First-principles data

1. Ge₂C (No. 119): LAK (remark: doubtful: it includes the strain energy of another functional's geometry) formation energy 0.56 eV per atom
2. Y₃Au₂Ga (No. 123), under uniaxial strain of -0.75% in the [100] direction: r²SCAN lowest optical phonon at the zone centre (negative if imaginary) 46.22 cm⁻¹